Simulation summary

crystal; space group; functional; remark; result
Ba₆ZnRu₂O₁₂; #12; DFT (r2SCAN); -; avg. spin mag. moment per Ru (own + induced) 2.8 μ_B
MnScInSe3; Cmcm; DFT (r2SCAN); -; avg. spin mag. moment per Mn (own + induced) 4.85 μ_B
Sr₂Fe₂OSe₂F₂; #139; DFT (r2SCAN); -; avg. spin mag. moment per Fe (own + induced) 4 μ_B
CaCo(PO4)2; C2/m; DFT (r2SCAN); -; avg. spin mag. moment per Co (own + induced) 2.99 μ_B
Ta₃FeAl₂C; #227; DFT (r2SCAN); -; avg. spin mag. moment per Fe (own + induced) 1.24 μ_B
C₆H₆Cl₂FeN₂S₂; #15; r²SCAN+rVV10; -; avg. spin mag. moment per Fe (own + induced) 4 μ_B
KEuCu₂Te₄; #99; r²SCAN+U; -; avg. spin mag. moment per Eu (own + induced) 6.93 μ_B
TiCrGe; #139; DFT (r2SCAN); The state that began with all its spins parallel has moments of quite other sizes, and lies 281 meV per spin above this order in r2SCAN, which is far less than in the model. So its spins don't follow the model, and none of these values can be relied on; avg. spin mag. moment per Cr (own + induced) 2.7 μ_B
Sr3FeN3; Cmcm; DFT (r2SCAN); Some of its fitted couplings may be false, so none of these values can be relied on; avg. spin mag. moment per Fe (own + induced) 3 μ_B
BaFe₂Si₂; #139; DFT (r2SCAN); With all its spins parallel, the crystal lies 70 meV per spin above this order in r2SCAN, which is far less than in the model. So its spins don't follow the model, and none of these values can be relied on; avg. spin mag. moment per Fe (own + induced) 1.97 μ_B
Cs₂CrBr₂Cl₂; #64; r²SCAN+U+rVV10; -; avg. spin mag. moment per Cr (own + induced) 4 μ_B
Cs₂HgTaBr₆; #59; r²SCAN+rVV10; -; avg. spin mag. moment per Ta (own + induced) 1 μ_B